Computed values

Compound & Symmetry & Theory & Remark & Result \\
\hline
Li₃AlCrN₄ & I-4 & r²SCAN & - & volume of the conventional unit cell (Z = 2) 186.5 Å³ \\
Y₂InSn₂ & P4/mbm & r²SCAN & - & volume of the conventional unit cell (Z = 2) 269.7 Å³; volume per atom 26.97 Å³ \\
Ba₂MgInAl₆ & C222 & r²SCAN & - & volume of the conventional unit cell 500.9 Å³; number of atoms in the cell 20 \\
KAuO & I4/mmm & r²SCAN & - & volume of the conventional unit cell (Z = 8) 519.8 Å³ \\
Sc₄HfCu & P4/mmm & GGA-PBEsol & - & volume of the conventional unit cell 125.9 Å³; number of formula units Z 1 \\
BaAg2SnS4 & I222 & r²SCAN & - & volume of the conventional unit cell (Z = 2) 406.4 Å³; volume per atom 25.40 Å³ \\
Pt₂Fe₃Si₂ & C2/m & r²SCAN & - & volume of the conventional unit cell (14 atoms) 182.9 Å³; volume per atom 13.06 Å³ \\
ScOCl (scandium oxychloride) & C2/m & DFT-LDA & - & volume of the conventional unit cell 404.7 Å³; number of atoms in the cell 24 \\
In₅P₂Sb₃ & R3m & GAM & - & volume of the conventional unit cell (hexagonal axes) 1004 Å³; number of formula units Z 3; volume per atom 33.45 Å³ \\
TaVMoRu & P4mm & r²SCAN-L & - & volume of the conventional unit cell 60.95 Å³; number of formula units Z 1; volume per atom 15.24 Å³ \\
TlNbO₃ (thallium niobate) & P4mm & r²SCAN & - & volume of the conventional unit cell 80.17 Å³; number of formula units Z 1 \\
MgV2Ir3 & P4/mmm & SevenNet-0 (machine-learned potential) & - & volume of the conventional unit cell 87.38 Å³; number of atoms in the cell 6; volume per atom 14.56 Å³ \\
CoSnO₃ (cobalt metastannate) & R-3 & r²SCAN & - & volume of the conventional unit cell (hexagonal axes, 30 atoms) 341.2 Å³ \\
galena (PbS) & Fm-3m & r²SCAN+SOC & - & volume of the conventional unit cell (8 atoms) 211.9 Å³; volume per atom 26.49 Å³ \\
Na₄Ti₃NiO₈ & R-3m & PBE+U & - & volume of the conventional unit cell (hexagonal axes) 520.8 Å³; number of formula units Z 3 \\
HfZr₂SnS₈ & C2/m & GGA-PBE & - & volume of the conventional unit cell 577.4 Å³; number of formula units Z 2; volume per atom 24.06 Å³ \\
Ca₄Sn₂S₃O₅ & Pm & GGA-PBEsol & - & volume of the conventional unit cell (14 atoms) 241.2 Å³ \\
double perovskite Ca₂ScOsO₆ & - & MACE-MPA-0+D3(BJ) (machine-learned potential) & not the ground state & volume of the conventional unit cell (Z = 2) 240.0 Å³; volume per atom 12.00 Å³ \\
Y₈P₄Te₃Se & Imm2 & r²SCAN & - & volume of the conventional unit cell 813.2 Å³; number of formula units Z 2 \\
Ba₂Cd₃P & P-3m1 & r²SCAN & - & volume of the conventional unit cell 205.2 Å³; number of formula units Z 1 \\
Mn₈Ge & I4/mmm & HSE & - & volume of the conventional unit cell (18 atoms) 191.4 Å³ \\
ordered CoGe₀.₅Si₀.₅ & Pmma & PET-OMat-S (machine-learned potential) & - & volume of the conventional unit cell 97.70 Å³; number of atoms in the cell 8 \\
HfSi₂N₄ & Pm & GFN1-xTB (tight binding) & - & volume of the conventional unit cell 180.6 Å³; number of atoms in the cell 14 \\
Cd2Al2Se3Te2 & P-3m1 & rev-vdW-DF2 & - & volume of the conventional unit cell (9 atoms) 247.8 Å³ \\